Simulation summary

Within r²SCAN+rVV10, Ga5Al3F22 [P1] is found to have an E_f of -3.23 eV per atom. Within DFT (r2SCAN), monoclinic SrZnB₂O₅ [C2] is found to have a stiffness coefficient c11 of 167 GPa, a stiffness coefficient c12 of 36.0 GPa, a stiffness coefficient c13 of 56.6 GPa, a stiffness coefficient c22 of 160 GPa, a stiffness coefficient c23 of 38.2 GPa and a stiffness coefficient c33 of 74.1 GPa. tetragonal Au₂AgGe [P4/mmm] was studied in DFT (r2SCAN), where its λ at the reflectance dip equals 410 nm and its dip reflectance equals 57 %. Within hybrid DFT (HSE06), Rh on Al's site in alpha-Al2O3 [R-3c] is found to have an emission FWHM at room temperature for hole capture in charge state -1 of 0.86 eV. Within DFT (r2SCAN), triclinic NdMoO₄Br [P1̄] is found to have a bulk modulus B0 of 54 GPa. Within r²SCANh, rhombohedral CdGa₂₆P₂₆S [R3m] is found to have a calculated Eg of 2.15 eV. monoclinic Ni₈Ir₃ [C2/m] was studied in DFT (r2SCAN) (remark: the magnetic order is undecided), where its magnetic moment per atom equals 0.62 Bohr magnetons per atom. orthorhombic Ga₅As₃Se₃ [Pmm2] (absolute temperature 300 K) was studied in r²SCAN+rVV10, where its a-axis κph within one 100 nm crystallite equals 8.6 W/mK, its lattice thermal conductivity along the b axis within a single 100 nm grain equals 3.1 W/mK and its lattice contribution to the thermal conductivity along c within one grain of size 100 nm equals 4.3 W/mK.